| crystal | space group | theory | result |
|---|---|---|---|
| SrBi2O4 | C2/m, No. 12 | r2SCAN meta-GGA | volume of the conventional unit cell (28 atoms) 532.0 Å³ |
| W5Ir2B14 | P21/m, No. 11 | r2SCAN meta-GGA | volume of the conventional unit cell (Z = 2) 393.5 Å³; volume per atom 9.370 Å³ |
| YCuNiS4 | P4122, No. 91 | r²SCAN+rVV10 | conventional cell volume (Z = 4) 523.3 Å³ |
| Au3Ag2 | C2/m, No. 12 | r²SCAN+rVV10 | unit cell volume 170.9 Å³; number of atoms in the cell 10; volume per atom 17.09 Å³ |
| B2 scandium arsenide | - | WC | unit cell volume (Z = 1) 37.53 Å³ |
| Mg5ZnO6 | C2/m, No. 12 | PET-OMat-S+D3(BJ) (machine-learned potential) | cell volume V (24 atoms) 226.6 Å³ |
| PbSnZnS3 | I4mm | DFT (PBEsol) | volume of the unit cell 271.2 Å³; number of formula units Z 2 |
| AgCuAl2S4 | I-42m, No. 121 | r²SCAN+rVV10 | cell volume V (16 atoms) 311.8 Å³ |
| Cs2AgIrF6 | Fm-3m, No. 225 | r²SCAN+rVV10 | unit-cell volume (40 atoms) 687.6 Å³ |
| Cr4Sn3Ru(PO4)8 | Cm, No. 8 | HSE06 hybrid DFT | cell volume 1131 Å³; number of atoms in the cell 96 |
| GeIn4STe6 | P-3m1, No. 164 | r²SCAN+rVV10 | unit cell volume 353.7 Å³; number of formula units Z 1; volume per atom 29.47 Å³ |
| La2Rh2Au | Cmmm, No. 65 | r2SCAN meta-GGA | unit cell volume (Z = 2) 232.2 Å³; volume per atom 23.22 Å³ |